DFT results

- ordered MgSe0.5S0.5 (space group Pna21), temperature: 600, bands: hse06, carriers: electrons, doping: 19: phonons at Γ and the response to a field (r²SCAN) AMSET input static dielectric constant ε0 6.6, effective POP energy 47 meV
- AuSi2P3 (space group Cc), temperature: 600, bands: hse06, carriers: electrons, doping: 19: phonons at Γ and the response to a field (r²SCAN+rVV10) AMSET input static dielectric constant ε0 17.3, effective POP energy 48 meV
- GeAsTe (space group Pnna), temperature: 600, bands: hse06, carriers: electrons, doping: 19: phonons at Γ and the response to a field (r²SCAN+rVV10) AMSET input static dielectric constant ε0 12.2, effective POP energy 12 meV
- Ag2SnCl6 (space group R-3): phonons at Γ and the response to a field (r²SCAN+rVV10) AMSET input static dielectric constant ε0 6.2, effective POP energy 22 meV
- LiGa6Si (space group Cmc21): phonons at Γ and the response to a field (r²SCAN+rVV10) AMSET input static dielectric constant ε0 24.0, effective POP energy 16 meV
- Cs4TiSiAs4 (space group I222), temperature: 900, bands: hse06, carriers: holes, doping: 19: phonons at Γ and the response to a field (r²SCAN) AMSET input static dielectric constant ε0 10.5, effective POP energy 13 meV
- ordered Cd0.5Zn0.5As2 (space group P41), temperature: 900, bands: hse06, carriers: holes, doping: 19: phonons at Γ and the response to a field (r²SCAN+rVV10) AMSET input static dielectric constant ε0 12.2, effective POP energy 20 meV
- CuAsTe (space group C2/c), temperature: 600, bands: hse06, carriers: electrons, doping: 19: phonons at Γ and the response to a field (r²SCAN+rVV10) AMSET input static dielectric constant ε0 33.6, effective POP energy 11 meV
- CaIn2N2 (space group R-3m): phonons at Γ and the response to a field (r²SCAN) AMSET input static dielectric constant ε0 17.3, effective POP energy 65 meV
- ZnSnAsP (space group I212121): phonons at Γ and the response to a field (r²SCAN) AMSET input static dielectric constant ε0 14.2, effective POP energy 35 meV
- chalcopyrite ZnGeP2: phonons at Γ and the response to a field (r²SCAN) AMSET input static dielectric constant ε0 12.2, effective POP energy 46 meV